DFT results

According to DFT-HSE06, wolframite-type ScTaO₄ has a unit cell volume of 139.4 Å³ and a number of atoms in the cell of 12.

At the DFT-PBEsol level, trigonal MgBePH in P3m1 shows a unit cell volume (4 atoms) of 47.10 Å³.

According to r2SCAN0, Mg16Si7PoO32 in P-43m has a unit cell volume (56 atoms) of 535.4 Å³.

According to r2SCAN-L, orthorhombic TaSi in Pnma has a unit cell volume (Z = 4) of 121.9 Å³ and a volume per atom of 15.23 Å³.

According to DFT-PBEsol, fluorite CeO₂ has a unit cell volume of 157.3 Å³ and a number of atoms in the cell of 12.

According to PET-OMat-S (machine-learned potential), trigonal PbSi₅Ge₆ in P3m1 has a unit cell volume of 281.8 Å³ and a number of atoms in the cell of 12.

According to DFT-r2SCAN, ZnTcF6 in R-3 has a unit cell volume (hexagonal axes, 24 atoms) of 308.2 Å³.

At the DFT-HSE06 level, RuPt4NiAl4 in Amm2 shows a unit cell volume (20 atoms) of 290.6 Å³.

At the DFT-PBEsol level, tetragonal Li₄IrO₅ in I4/m shows a unit cell volume of 170.2 Å³ and a number of atoms in the cell of 20.

At the r2SCAN+U level, rhombohedral NiAl₂GeO₆ in R3 shows a unit cell volume (hexagonal axes) of 270.3 Å³ and a number of formula units Z of 3.

According to DFT-r2SCAN, monoclinic Ba₃ZrO₅ in C2/c has a unit cell volume of 652.0 Å³ and a number of atoms in the cell of 36.

At the DFT-r2SCAN level, cherepanovite (RhAs) shows a unit cell volume (Z = 4) of 125.0 Å³.

According to DFT (LDA), BaSrTi2O6 in P4/mmm has a unit cell volume (10 atoms) of 118.6 Å³ and a volume per atom of 11.86 Å³.

According to PET-OMat-S (machine-learned potential), tetragonal PtInSn in P4/mmm has a unit cell volume of 275.1 Å³ and a number of atoms in the cell of 12.

According to r2SCAN+rVV10, BaCuCrTe3 in P21/m has a unit cell volume (Z = 2) of 337.8 Å³.

According to DFT-r2SCAN, tetragonal URh₂Si₂ in I4/mmm has a unit cell volume (10 atoms) of 164.3 Å³.

At the DFT-r2SCAN level, monoclinic AlRuO₄ in P2/c shows a unit cell volume of 115.6 Å³, a number of formula units Z of 2 and a volume per atom of 9.630 Å³.

At the DFT-PBEsol level, tetragonal NbRuPtIr in P4mm shows a unit cell volume (4 atoms) of 59.74 Å³.

At the r2SCAN+rVV10 level, monoclinic Cs₃La₂YSe₆ in C2/m shows a unit cell volume of 827.3 Å³ and a number of atoms in the cell of 24.

According to PET-OMAD-S (machine-learned potential), L10 AuCu in P4/mmm has a unit cell volume of 28.37 Å³, a number of atoms in the cell of 2 and a volume per atom of 14.18 Å³.

According to DFT-r2SCAN, hexagonal HfAuBe in P6̄2m has a unit cell volume of 145.1 Å³ and a number of formula units Z of 3.

At the Tersoff (force field) level, monoclinic ordered Ge₀.₄₃₇₅Si₀.₅₆₂₅ in Pm shows a unit cell volume of 337.8 Å³ and a number of atoms in the cell of 16.

At the DFT-r2SCAN level, Cu2Cd Laves phase in P63/mmc shows a unit cell volume (Z = 4) of 171.5 Å³.

According to DFT-HSE06, Na2CuRhCl6 in R3 has a unit cell volume (hexagonal axes) of 712.8 Å³ and a number of formula units Z of 3.

According to PET-OMat-S (machine-learned potential), TaRuNiCu in Pmmm has a unit cell volume of 53.96 Å³ and a number of atoms in the cell of 4.

According to DFT-r2SCAN, trigonal Ta₂HfSiC₄ in P3m1 has a unit cell volume (Z = 1) of 108.3 Å³.

According to DFT-r2SCAN, tetragonal Sr₄Ca₄Mg in I4/mmm has a unit cell volume (Z = 2) of 824.6 Å³.

According to DFT-PBE, cubic Lu₃InO in Pm3̄m has a unit cell volume of 102.2 Å³, a number of formula units Z of 1 and a volume per atom of 20.43 Å³.

At the DFT-HSE06 level, tetragonal BaLa₂In₂O₇ in P4₂/mnm shows a unit cell volume (Z = 4) of 730.1 Å³.

According to BLYP, monoclinic ScO₂ in C2/m has a unit cell volume (Z = 4) of 133.8 Å³.

At the PET-MAD-S 1.6 (machine-learned potential) level, tetragonal Hf₂As in I4/mmm shows a unit cell volume (12 atoms) of 228.4 Å³.

At the SevenNet-0 (machine-learned potential) level, RuNiAl2 in P4/mmm shows a unit cell volume of 51.81 Å³ and a number of atoms in the cell of 4.